Computed values

| crystal | symmetry | theory | result |
|---|---|---|---|
| SrB2S3O13 | Pnma | r2SCAN | electron effective mass along [100] 0.57 m_0; electron effective mass along c 0.57 m_0; m_e* along b 0.61 m_0 |
| CsYBeTe3 | Cmcm | r²SCAN+rVV10 | electron effective mass along [100] 0.24 m_0; electron effective mass along c 1.2 m_0; m_e* along b 1.7 m_0 |
| Cs2BaU2O7 | I4/mmm | r²SCAN+U | ab-plane effective electron mass 2.9 m_0 |
| Dy2GeAt2 | R-3m | r²SCAN+rVV10 | ab-plane effective electron mass 0.24 m_0; electron effective mass along c 7.1 m_0 |
| NaTlTeCl6 | P-31c | r²SCAN+rVV10 | ab-plane effective electron mass 1.8 m_0; electron effective mass along c 1.6 m_0 |
| Rb2CePuS4 | P2/m | r²SCAN+rVV10 | m_e* along b 7.3 m_0; electron effective mass along a direction 2° from [100] 8.3 m_0 |
| ordered K0.5Li0.5PuS2 | Cmcm | r2SCAN | electron effective mass along [100] 1.3 m_0; m_e* along b 2.9 m_0; electron effective mass along c 8.0 m_0 |
| SrYCuSe3 | Cmcm | r2SCAN | electron effective mass along [100] 0.36 m_0; m_e* along b 0.97 m_0; electron effective mass along c 1.1 m_0 |